Calculated properties

We ran DFT (r2SCAN) on Sr13Ni2Zn2 (Immm, No. 71) (no spin) and found that its volume is 42 A^3/atom.
We ran DFT (r2SCAN) on BaIrGa (P4/nmm, No. 129) and found that its volume is 25 A^3/atom.
We ran RPBE on TaTiAl6 (Cmmm, No. 65) and found that its volume is 16 A^3/atom.
We ran hybrid DFT (HSE06) on NaIn(CO3)2 (C2/c) and found that its volume is 12 A^3/atom.